Na2Ni2TeO6 [C2/m] by r²SCAN+U => electron effective mass 0.49 m_0
Co1 Cr1 O6 Sb1 [P4₂nm, No. 102] by r²SCAN+U => electron effective mass 8.70 m_0